formula, space group, method, result, expt.
hexagonal CaLaPt4In2, P-6m2, r²SCAN, shear modulus 35.3 GPa; tensile modulus 95.0 GPa; ν 0.35; density ρ 11.7 g/cm³; bulk modulus B 99.6 GPa; elastic anisotropy index Aᵁ 0.18, -
tetragonal PdTi2O6, P4_2/mnm, r2SCAN+U, shear modulus 99 GPa; tensile modulus 261 GPa, -
Y2Ge, P-62m, r²SCAN, shear modulus 43.7 GPa; tensile modulus 108 GPa; ν 0.24; density ρ 5.36 g/cm³; bulk modulus B 68.4 GPa; elastic anisotropy index Aᵁ 0.16, -
rhombohedral LaMg3P3, R-3, r²SCAN, shear modulus 40.4 GPa; tensile modulus 99.8 GPa; ν 0.23; density ρ 3.02 g/cm³; bulk modulus B 62.3 GPa; elastic anisotropy index Aᵁ 0.18, -
B1 rubidium bromide, -, r2SCAN+rVV10, shear modulus 7.5 GPa; tensile modulus 19.3 GPa; ν 0.30; density ρ 3.42 g/cm³; bulk modulus B 15.8 GPa; elastic anisotropy index Aᵁ 3.9, "shear modulus 6.46 GPa (rock salt, single crystal, 300 K, Hill average of measured single-crystal constants, ultrasonic pulse), Young's modulus 16.71 GPa (NaCl structure, polycrystal, 298 K, Voigt-Reuss-Hill average of single-crystal constants, from single-crystal elastic constants), Poisson's ratio 0.297 (rock salt, single crystal, 300 K, Hill average of measured single-crystal constants, ultrasonic pulse), density 3.351 g/cm³ (NaCl structure, 295 K), bulk modulus 13 GPa (polycrystal, 298 K)"
monoclinic SrAu2(SO4)4, C2/m, r²SCAN, shear modulus 17.8 GPa; tensile modulus 42.8 GPa; ν 0.20; density ρ 4.09 g/cm³; bulk modulus B 16.7 GPa; elastic anisotropy index Aᵁ 2.7, -
hexagonal Cs3VF8, P6_3mc, r2SCAN+U, shear modulus 6 GPa; tensile modulus 17 GPa, -
Li2FeSiO4, P21/c, r2SCAN+U, shear modulus 46 GPa; tensile modulus 119 GPa, -
antiperovskite Ba3SnO, Pm-3m, r2SCAN+rVV10, shear modulus 29.1 GPa; tensile modulus 71.1 GPa; ν 0.22; density ρ 5.65 g/cm³; bulk modulus B 42.6 GPa; elastic anisotropy index Aᵁ 0.01, -
tetragonal PrCoGe, P4/nmm, r²SCAN, shear modulus 42.2 GPa; tensile modulus 106 GPa; ν 0.26; density ρ 7.34 g/cm³; bulk modulus B 72.0 GPa; elastic anisotropy index Aᵁ 0.71, -
orthorhombic ZrNiSi, Pnma, r²SCAN, shear modulus 108 GPa; tensile modulus 267 GPa, -
SrSnAs, P4/nmm, r2SCAN+rVV10, shear modulus 24.4 GPa; tensile modulus 61.7 GPa; ν 0.26; density ρ 5.23 g/cm³; bulk modulus B 43.5 GPa; elastic anisotropy index Aᵁ 2.0, -
rhombohedral MgIn2SnO6, R3, r²SCAN, shear modulus 76.8 GPa; tensile modulus 199 GPa; ν 0.30; density ρ 6.51 g/cm³; bulk modulus B 161 GPa; elastic anisotropy index Aᵁ 0.15, -
CaMn4C3, P4/mmm, r²SCAN, shear modulus 64 GPa; tensile modulus 167 GPa, -
tetragonal BaRhIrGa2, I-4m2, r²SCAN, shear modulus 41.7 GPa; tensile modulus 102 GPa; ν 0.23; density ρ 9.19 g/cm³; bulk modulus B 54.3 GPa; elastic anisotropy index Aᵁ 0.94, -
monoclinic Ca2La3N4, C2/m, r²SCAN, shear modulus 48.7 GPa; tensile modulus 122 GPa; ν 0.25; density ρ 5.13 g/cm³; bulk modulus B 80.8 GPa; elastic anisotropy index Aᵁ 0.16, -
KHg2GaS4, I222, r2SCAN+rVV10, shear modulus 14 GPa; tensile modulus 37 GPa, -
orthorhombic YCuAl2, Cmcm, r²SCAN, shear modulus 44.8 GPa; tensile modulus 115 GPa; ν 0.29; density ρ 4.53 g/cm³; bulk modulus B 89.1 GPa; elastic anisotropy index Aᵁ 1.6, -
tetragonal Y2MgInN, P4/mmm, r²SCAN, shear modulus 69.1 GPa; tensile modulus 165 GPa; ν 0.19; density ρ 5.38 g/cm³; bulk modulus B 88.1 GPa; elastic anisotropy index Aᵁ 0.35, -
AuSiF6, P-1, r²SCAN, shear modulus 13.4 GPa; tensile modulus 35.1 GPa; ν 0.30; density ρ 5.58 g/cm³; bulk modulus B 25.8 GPa; elastic anisotropy index Aᵁ 11, -
Li3VO4, Pmn21, r²SCAN, shear modulus 36 GPa; tensile modulus 93 GPa, -
tetragonal AgCu2GeS4, I-42m, r²SCAN, shear modulus 23.9 GPa; tensile modulus 65.0 GPa; ν 0.36; density ρ 4.69 g/cm³; bulk modulus B 78.0 GPa; elastic anisotropy index Aᵁ 1.2, -
C8H34Co4N4O18P6, P-1, r2SCAN+rVV10, shear modulus 8.7 GPa; tensile modulus 22.9 GPa; ν 0.31; density ρ 2.11 g/cm³; bulk modulus B 19.0 GPa; elastic anisotropy index Aᵁ 0.90, -
rhombohedral Na3MoO3F3, R3, r²SCAN, shear modulus 26 GPa; tensile modulus 68 GPa, -